Simulation summary

PBEsol+DMFT gives CaPd3B (P4mm) (+4.5% shear strain between [001] and [110]) a Sommerfeld constant of 4.355 mJ/(mol K²).

DFT (r2SCAN) gives YRhIr2B (P4/mmm) an energy above the convex hull of 10 meV per atom, a cohesive energy of the solid of 6.76 eV atom⁻¹, a density of states at the Fermi level of 0.58 per eV per atom, a bare electronic specific heat coefficient γ of 6.80 mJ/(mol K²), a mass density of 13.23 g cm⁻³ and a SOC-corrected formation energy of -0.731 eV atom⁻¹.

DFT (r2SCAN) predicts that BaPd₃Sn intermetallic (Imma, orthorhombic) has an energy above the convex hull of 35 meV per atom, a cohesive energy of the solid of 4.15 eV atom⁻¹, a density of states at the Fermi level of 0.43 per eV per atom, a bare electronic specific heat coefficient γ of 5.10 mJ/(mol K²), a mass density of 7.94 g cm⁻³ and a SOC-corrected formation energy of -0.627 eV atom⁻¹.

DFT (r2SCAN) predicts that amorphous FeCoB alloy (atomic ratio Fe:Co:B = 68:22:10) (remark: a learned potential made the glass; some cells are partly ordered) has a vibrational entropy at 300 K of 3.33 k_B per atom and a zero point energy EZP of 42.2 meV per atom.

r2SCAN+rVV10 gives a-SbTe (atomic ratio Sb:Te = 58:42) (remark: a learned potential made the glass) a vibrational entropy at 300 K of 6.03 k_B per atom and a zero point energy EZP of 17.0 meV per atom.

DFT (r2SCAN) predicts that InAl₄N₅ (indium aluminum nitride) (Imm2, orthorhombic) has a lowest ω_opt(Γ) (< 0 if imaginary) of 128.0 cm⁻¹, an αV/3 (300 K) of 3.083 10⁻⁶/K, a thermodynamic Grüneisen parameter γth at 300 K of 0.771, a Cp (300 K) of 159.2 J/(mol K) and an entropy at 298.15 K of 124.1 J/(mol K).

PET-MAD, harmonic, at constant volume, on a structure that the potential relaxed and DFT didn't predicts that Ca₂RhSi (calcium rhodium silicide) (Pmc2₁, orthorhombic) has a harmonic phonon heat capacity at 298 K calculated with a machine-learned potential of 93.6 J/(mol K).

DFT (r2SCAN) predicts that TiNiAl (P-62m) has an energy above the convex hull of 0.0 meV per atom, a cohesive energy of the solid of 4.89 eV atom⁻¹, a density of states at the Fermi level of 0.53 per eV per atom, a bare electronic specific heat coefficient γ of 3.72 mJ/(mol K²) and a mass density of 5.33 g cm⁻³.

r2SCAN, harmonic, at constant volume predicts that CuBeAlSi2S7 (P31) has a r2SCAN harmonic phonon heat capacity at 298 K of 246 J/(mol K).

r2SCAN+rVV10 gives Ba₂ZnPN (P2₁/m, monoclinic) a CV,m at 50 K of 43.0 J/(mol K), a CV,m at 100 K of 79.0 J/(mol K), a CV,m at 200 K of 106.0 J/(mol K), a CV,m at 298 K of 115.0 J/(mol K), a CV,m at 600 K of 122.0 J/(mol K) and a CV,m at 1000 K of 123.5 J/(mol K).

DFT (r2SCAN) gives ScAlN₂ (scandium aluminum nitride) (Pmc2₁, orthorhombic) an equilibrium volume at 300 K of 12.25 Å^3/atom, a crystal density (300 K) of 3.39 g cm⁻³, a static bulk modulus B0 of 143 GPa, a volumetric elastic modulus at 0 K of 141 GPa, a volumetric elastic modulus at 300 K of 141 GPa and an isobaric heat capacity at 300 K of 68.4 J/(mol K).

r2SCAN+rVV10 predicts that K₂SnBi intermetallic (Pbcm, orthorhombic) has an energy above the convex hull of 0.0 meV per atom, a cohesive energy of the solid of 2.42 eV atom⁻¹, a density of states at the Fermi level of 0.17 per eV per atom, a bare electronic specific heat coefficient γ of 1.64 mJ/(mol K²), a mass density of 4.63 g cm⁻³ and a SOC-corrected formation energy of -0.455 eV atom⁻¹.

DFT (r2SCAN) predicts that LiAcIr₂Ga₂ intermetallic (P3̄m1, trigonal) has an energy above the convex hull of 0.0 meV per atom, a cohesive energy of the solid of 4.86 eV atom⁻¹, a density of states at the Fermi level of 0.33 per eV per atom, a bare electronic specific heat coefficient γ of 4.68 mJ/(mol K²), a mass density of 10.96 g cm⁻³ and a SOC-corrected formation energy of -0.671 eV atom⁻¹.

r2SCAN+U gives CoPdF6 (R-3) a CV,m at 50 K of 25.6 J/(mol K), a CV,m at 100 K of 73.6 J/(mol K), a CV,m at 200 K of 135.2 J/(mol K), a CV,m at 298 K of 163.2 J/(mol K), a CV,m at 600 K of 188.8 J/(mol K) and a CV,m at 1000 K of 195.2 J/(mol K).

DFT (r2SCAN) predicts that Au5GaSb (P4/mmm) has an energy above the convex hull of 109 meV per atom, a cohesive energy of the solid of 3.18 eV atom⁻¹, a density of states at the Fermi level of 0.31 per eV per atom, a bare electronic specific heat coefficient γ of 5.11 mJ/(mol K²), a mass density of 14.26 g cm⁻³ and a SOC-corrected formation energy of 0.027 eV atom⁻¹.

r2SCAN+U+rVV10 predicts that SnMoO₂ (tin molybdenum oxide) (P2/c, monoclinic) has a specific heat c at T = 300 K of 0.339 J g⁻¹ K⁻¹ and a Cel of 0.4 J/(mol K).

DFT (r2SCAN) predicts that TiIn intermetallic (P4/mmm, tetragonal) has an energy above the convex hull of 0.0 meV per atom, a cohesive energy of the solid of 3.80 eV atom⁻¹, a density of states at the Fermi level of 0.38 per eV per atom, a bare electronic specific heat coefficient γ of 1.78 mJ/(mol K²) and a mass density of 6.98 g cm⁻³.

DFT (PBEsol) predicts that Ta₂WNb intermetallic (F4̄3m, cubic) has a lowest ω_opt(Γ) (< 0 if imaginary) of 149.1 cm⁻¹, an αV/3 (300 K) of 6.036 10⁻⁶/K, a thermodynamic Grüneisen parameter γth at 300 K of 1.736, a Cp (300 K) of 99.24 J/(mol K) and an entropy at 298.15 K of 144.84 J/(mol K).

DFT (r2SCAN) gives Pd2ZrIn (Fm-3m) a vibrational entropy at 50 K of 28.8 J/(mol K), a vibrational entropy at 100 K of 73.2 J/(mol K), a vibrational entropy at 200 K of 134.0 J/(mol K), a vibrational entropy at 298 K of 172.4 J/(mol K), a vibrational entropy at 600 K of 240.8 J/(mol K) and a vibrational entropy at 1000 K of 291.6 J/(mol K).

PBEsol+DMFT gives V3Cr (P4/mmm) a Sommerfeld constant of 16.940 mJ/(mol K²).

DFT (r2SCAN) predicts that K₂MgPd₃F₁₂ (potassium magnesium palladium fluoride) (C2/m, monoclinic) has an energy above the convex hull of 73 meV per atom, a cohesive energy of the solid of 3.66 eV atom⁻¹, a density of states at the Fermi level of 0.06 per eV per atom, a bare electronic specific heat coefficient γ of 2.5 mJ/(mol K²) and a mass density of 3.59 g cm⁻³.

r2SCAN, quasi-harmonic to first order, at constant pressure, with the electrons' part, if any predicts that Ta₃V₂WC (tantalum vanadium tungsten carbide) (Fd3̄m, cubic) has a CP (r²SCAN, T = 300 K) of 157.5 J/(mol K).

r2SCAN, harmonic gives CsSc₂Zr₂N₅ (cesium scandium zirconium nitride) (R3̄m, rhombohedral) a r2SCAN ratio of the top to the bottom of the first phonon gap (1 if gapless) of 1, a r2SCAN ZPE of 62.6 meV per atom and an entropy of lattice vibrations at 298 K at the r2SCAN level of 199 J/(mol K).

Experiment gives NiTe (P63/mmc) a linear thermal expansion coefficient of 15 10⁻⁶/K (300 K) and a heat capacity of 12.554 cal/(mol K) (298 K). DFT (PBEsol) gives NiAs-type nickel(II) telluride (NiTe) (P6₃/mmc, hexagonal) a lowest ω_opt(Γ) (< 0 if imaginary) of 101.8 cm⁻¹, an αV/3 (300 K) of 13.97 10⁻⁶/K, a linear thermal expansion coefficient perpendicular to the c axis at 300 K of 12.68 10⁻⁶/K, a linear thermal expansion coefficient parallel to the c axis at 300 K of 16.56 10⁻⁶/K, a thermodynamic Grüneisen parameter γth at 300 K of 2.170 and a Cp (300 K) of 50.36 J/(mol K).

PBEsol+DMFT gives MgRu2Ge2 (I4/mmm) a Sommerfeld constant of 2.475 mJ/(mol K²).

DFT (r2SCAN) predicts that Pd4Au5Zn2 (P2/m) has an energy above the convex hull of 57 meV per atom, a cohesive energy of the solid of 3.55 eV atom⁻¹, a density of states at the Fermi level of 0.27 per eV per atom, a bare electronic specific heat coefficient γ of 7.0 mJ/(mol K²), a mass density of 14.51 g cm⁻³ and a SOC-corrected formation energy of -0.240 eV atom⁻¹.

DFT (r2SCAN) gives Zr₃Co₂RhGa₃ intermetallic (P6̄2m, hexagonal) an energy above the convex hull of 7 meV per atom, a cohesive energy of the solid of 5.14 eV atom⁻¹, a density of states at the Fermi level of 0.61 per eV per atom, a bare electronic specific heat coefficient γ of 12.96 mJ/(mol K²) and a mass density of 8.11 g cm⁻³.

r2SCAN, quasi-harmonic to first order, at constant pressure, with the electrons' part, if any gives MnPd4 (I4/m) a CP (r²SCAN, T = 300 K) of 125.5 J/(mol K).

PBEsol+DMFT predicts that V₃W₃Sb₂ (vanadium tungsten antimonide) (R32, rhombohedral) has a Sommerfeld constant of 15.624 mJ/(mol K²).

DFT (r2SCAN) predicts that YMg₂Si₂ (yttrium magnesium silicide) (P4/mmm, tetragonal) has an energy above the convex hull of 64 meV per atom, a cohesive energy of the solid of 3.80 eV atom⁻¹, a density of states at the Fermi level of 0.31 per eV per atom, a bare electronic specific heat coefficient γ of 3.70 mJ/(mol K²) and a mass density of 3.19 g cm⁻³.

DFT (r2SCAN) predicts that Ca₂Au₃Sb (calcium gold antimonide) (Pmm2, orthorhombic) has an energy above the convex hull of 50 meV per atom, a cohesive energy of the solid of 3.62 eV atom⁻¹, a density of states at the Fermi level of 0.35 per eV per atom, a bare electronic specific heat coefficient γ of 4.92 mJ/(mol K²), a mass density of 9.43 g cm⁻³ and a SOC-corrected formation energy of -0.797 eV atom⁻¹.

DFT (r2SCAN) predicts that YSn intermetallic (Cmcm, orthorhombic) has an energy above the convex hull of 33 meV per atom, a cohesive energy of the solid of 4.51 eV atom⁻¹, a density of states at the Fermi level of 0.48 per eV per atom, a bare electronic specific heat coefficient γ of 2.28 mJ/(mol K²), a mass density of 6.23 g cm⁻³ and a SOC-corrected formation energy of -0.822 eV atom⁻¹.